- C2HgN2 [I-42d], at 6 GPa: rev-vdW-DF2 direction-averaged hole mass mh (harmonic mean) 2.793 m₀
- tetragonal Cs₂GeCl₂I₂ [I4/mmm]: DFT (PBEsol) direction-averaged hole mass mh (harmonic mean) 0.311 m₀, Voigt–Reuss–Hill shear modulus 6.56 GPa, VRH-averaged elastic modulus E 17.43 GPa, second-order elastic constant C11 39.25 GPa, second-order elastic constant C12 14.35 GPa
- rhombohedral ordered Mg₀.₄Cd₀.₆S₀.₈Se₀.₂ [R3m]: TASK direction-averaged hole mass mh (harmonic mean) 0.565 m₀
- hexagonal Mg₄TeO₃ [P6₃mc]: r2SCAN meta-GGA direction-averaged hole mass mh (harmonic mean) 1.025 m₀, frequency of the highest optical mode at Γ in the computed cell 534.3 cm-1
- bromoform (CHBr₃) [P6₃], at 4 GPa: r2SCAN meta-GGA (remark: doubtful) direction-averaged hole mass mh (harmonic mean) 0.951 m₀
- monoclinic C₁₀H₁₀Br₂N₂Pd [C2/m]: DFT-LDA (remark: doubtful) direction-averaged hole mass mh (harmonic mean) 4.180 m₀
- trigonal Ca₃Hf₂PbO₉ [P3̄m1]: TM direction-averaged hole mass mh (harmonic mean) 1.372 m₀
- tetragonal BeCdGe₂P₄ [I4̄]: r2SCAN meta-GGA direction-averaged hole mass mh (harmonic mean) 0.246 m₀
- monoclinic YLuSi₂O₇ [C2]: r²SCAN+D3(BJ)-ATM direction-averaged hole mass mh (harmonic mean) 2.533 m₀, frequency of the highest optical mode at Γ in the computed cell 1092 cm-1, mixing energy relative to Y₂Si₂O₇ and Lu₂Si₂O₇ in the C2/m structure -0.582 meV/atom
- tetragonal YGaV₂O₈ [I4̄]: TASK direction-averaged hole mass mh (harmonic mean) 1.943 m₀
- trigonal AgSnGaF₆ [P3]: r²SCAN+rVV10 (remark: doubtful) direction-averaged hole mass mh (harmonic mean) 4.293 m₀
- monoclinic NaO₂Br [C2/c], on the lattice of NaO2Cl: r2SCAN meta-GGA direction-averaged hole mass mh (harmonic mean) 3.345 m₀